| compound | space group | method | result |
|---|---|---|---|
| Ti3Cu2NiGaAl2 | Amm2 | r2SCAN+rVV10 | DOS near E_F (about ±0.2 eV) 0.566 states/eV per atom |
| ZrTi2SnC | P4/mmm | r2SCAN | (ρλ)_max (worst transport axis) 51.6 ×10⁻¹⁶ Ω m² |
| LuInO3 | Pnma | r2SCAN | elastic tensor component C44 51.3 GPa; elastic tensor component C55 67.6 GPa; elastic tensor component C66 76.9 GPa |
| CsNa2Ba2H5Br2 | I4/mmm | r2SCAN+U ΔSCF, scaled to measurement | estimated lowest 4f→5d absorption energy of Ce³⁺ 3.28 eV |